DFT results

Ag₂BaS₂(0001) with a ZrN(100) overlayer by r2SCAN+rVV10 (remark: this method failed a lab check: work of separation) => separation work 1.00 J/m2
Cr₂TiSe₆ (C2/m) by r2SCAN+rVV10 => stiffness coefficient c11 46.7 GPa, stiffness coefficient c12 23.2 GPa, stiffness coefficient c13 40.6 GPa, stiffness coefficient c22 95.4 GPa, stiffness coefficient c23 26.2 GPa, stiffness coefficient c33 59.4 GPa
C6H8Al2O4 (P-1) by B1WC => computed minimum direct band gap 4.503 eV
Zr₂Cu₃Ga (R-3m) by r2SCAN+D3(BJ)-ATM => volume per atom 15 Å3/atom
Ge₂Sb₂S₅ (P-3m1) by r2SCAN with spin–orbit coupling (remark: The undoped crystal's own electrons and holes change the coefficient by 10 μV/K or more up to 10²⁰ per cm³ at 300 K, up to 10²⁰ at 600 K and up to 10²¹ at 900 K, and the second set's often at heavier doping and lower temperature too. Those values, of which some even have their sign reversed, hang on the overlap, and on giving electrons and holes the same relaxation time. r2SCAN can close a real gap. HSE06 gives these bands a gap of 0.07 eV) => intrinsic Seebeck coefficient along the a axis at 300 K -12 μV K⁻¹, intrinsic Seebeck coefficient along the a axis at 600 K -47 μV K⁻¹, intrinsic Seebeck coefficient along the a axis at 900 K -59 μV K⁻¹, thermopower S (undoped, c direction, 300 K) -39 μV K⁻¹, thermopower S (undoped, c direction, 600 K) -39 μV K⁻¹
La₅Mo₄O₁₆ (P1) by r2SCAN+U => bulk-to-shear modulus ratio 2.35, longitudinal sound velocity vL 5.73 km s⁻¹, transverse acoustic velocity 2.99 km s⁻¹, average acoustic velocity 3.34 km s⁻¹, T_Debye 419 K, amorphous limit of the lattice thermal conductivity 1.2 W m⁻¹ K⁻¹
C₇H₈AgN₃O₄ (P-1) by r2SCAN+rVV10 => conduction-band effective mass 4.50 mₑ
Sc₂Ag₄In (R-3m) by DFT-r2SCAN => average Bader charge of Sc 1.52 e, average Bader charge of Ag -0.52 e, average Bader charge of In -0.93 e
La₃WN₅ (I4/mcm), holes by HSE06 with spin–orbit coupling => maximum PF/τ at 300 K 30 ×10¹⁰ W/(m K² s), maximum PF/τ at 600 K 69 ×10¹⁰ W/(m K² s), maximum PF/τ at 900 K 98 ×10¹⁰ W/(m K² s)
Ta₈Mo (I4/mmm) by DFT-r2SCAN => ε″ (interband, 3 eV) 17, ε″ (interband, 5 eV) 14
RuAl(110)/molybdite-type MoO₃(100) by r2SCAN+rVV10 (remark: this method failed its lab check) => ideal work of separation (W_sep) 1.17 J/m2, W_adh (upper limit 2 × metal surface energy) 1.17 J/m2, Young–Dupré contact angle 124 °
LaCu₂AlSn (P4/nmm) by DFT-r2SCAN => ε″ (interband, 0.5 eV) 63, ε″ (interband, 0.75 eV) 27, ε″ (interband, 1 eV) 20, ε″ (interband, 1.25 eV) 18, ε″ (interband, 1.5 eV) 16, ε″ (interband, 2 eV) 14
YSc3O6 (P21/m), (10-1) surface, ending in 2 O over Y, from the bulk band edges by DFT-r2SCAN => CBM depth below vacuum 2.0 eV
PbNb₃S₆ (P6₃/mcm) by DFT-r2SCAN => DOS at EF with SOC 0.30 per eV per atom
Co₃CuNi₄ (Cm), +1.5% biaxial strain in the (001) plane by MACE-MPA-0 (machine-learned potential) => volume per atom 11 Å3/atom
Sr₃CaHf₄O₁₂ (Pm), Sr-on-Ca antisite defect, in the growth that favours it most by r2SCAN with HSE06 band edges (remark: further charges may be stable; Its formation energy is below zero at every Fermi level, so either the crystal takes up this defect in bulk, or a competing phase that would limit it isn't listed) => formation energy at the VBM for charge state 0 -0.14 eV
T2-MgAl₂C₂, Sc-on-Mg substitution, in the growth that favours it most by r2SCAN with HSE06 band edges (remark: further charges may be stable) => formation energy at the VBM for charge state +1 -0.66 eV, formation energy at the VBM for charge state 0 1.18 eV, formation energy at the VBM for charge state -1 4.12 eV
Ba₂Pd₅Sb (I4mm) by DFT-r2SCAN => absorptive part ε2 of the interband dielectric function averaged from 800 to 2500 nm 14
BaSrMgP2 (Cmc21) by r2SCAN+rVV10 and r2SCAN => Fröhlich coupling constant α for electrons 1.04, polaron binding energy E_pol (electron) 36 meV, polaron mass for electrons 0.64 mₑ, hole–LO-phonon Fröhlich coupling αh 1.23, Eb (hole polaron) 43 meV, hole effective mass including the polaron correction 0.87 mₑ
α-GeTe (R3m), Cr-on-Ge substitution by r2SCAN+rVV10 with HSE06 band edges => no. of unpaired e⁻ (charge +1) 3, no. of unpaired e⁻ (charge 0) 4, no. of unpaired e⁻ (charge -1) 5
MgPb₂Sn₂S₅ (Imm2), on the lattice of MgPb2Sn2Se5 by DFT-r2SCAN (remark: doubtful: the cells may differ in a second way, such as a distortion that only some of them made, so their differences needn't come from the stated change) => lowest zone-centre optic mode frequency (negative when imaginary) -144.0 cm^-1
Cu₂I₄BrCl (Pm) by SevenNet-l3i5 (machine-learned potential) => polycrystalline shear modulus in the Voigt-Reuss-Hill approximation 4.75 GPa, isotropic Young's modulus in the Voigt–Reuss–Hill (VRH) scheme 12.78 GPa, highest Γ-point phonon frequency of the simulation cell 175.0 cm^-1, ΔH_mix relative to CuI₂Br (P21/m) and CuI₂Cl (P21/m) 1.072 meV/atom, Poisson's ratio (Voigt–Reuss–Hill average) 0.344, aggregate compressional wave velocity VP 2.076 km s⁻¹
EuPt2As2 (P4/nmm) by DFT-r2SCAN => maximum spin moment within an atomic sphere 6.78 μB
Sb₂₉Se₇₁ glass by r2SCAN+rVV10 (remark: this method failed its lab check; its conductivities tend to be low) => thermal conductivity at 600 K from Allen-Feldman theory 0.153 W m⁻¹ K⁻¹
NiAuSe₄ (P2/m) by DFT-r2SCAN => stiffness coefficient c46 9.5 GPa
Ta₄Co₅ (I4/mmm) by DFT-r2SCAN => magnetic moment per atom 0.5 Bohr magnetons per atom
BaAg₂InGe (Imm2) by DFT-r2SCAN => stiffness coefficient c11 91.1 GPa, stiffness coefficient c12 19.1 GPa, stiffness coefficient c13 46.3 GPa, stiffness coefficient c22 98.6 GPa, stiffness coefficient c23 41.0 GPa, stiffness coefficient c33 84.4 GPa
Hf₂Pd₂AlSb (I-42d), Sn-on-Sb substitution by DFT-HSE06 => (0/1-) level relative to the valence band maximum 0.05 eV, (0/1-) level's depth below the conduction band minimum 0.64 eV
GdYb₂VO₆ (C2/m) by r2SCAN+U => plasma frequency ωp 0.38 eV, root-mean-square Fermi velocity 0.21 ×10⁵ m/s, electrical resistivity times electron MFP 85.0 ×10⁻¹⁶ Ω m², minimum plasma frequency 0.24 eV, highest plasma frequency ωp in any direction 0.46 eV, resistivity × MFP along the best axis 62.2 ×10⁻¹⁶ Ω m²
Fe₅Ir₃ (Cmmm) by DFT-r2SCAN => plasma frequency ωp 4.65 eV, root-mean-square Fermi velocity 6.16 ×10⁵ m/s, electrical resistivity times electron MFP 17.6 ×10⁻¹⁶ Ω m², minimum plasma frequency 4.46 eV, highest plasma frequency ωp in any direction 4.84 eV, resistivity × MFP along the best axis 17.1 ×10⁻¹⁶ Ω m²
Cu₂Sb₂O₂SSe (P4mm) by HSE06+D3(BJ) => computed minimum direct band gap 1.401 eV
CaLa₂In (P4/mmm) by DFT-r2SCAN => perceptual lightness L* 80, CIELAB a* (+ red, − green) -4, CIELAB b* (+ yellow, − blue) 4, CIELAB chroma 5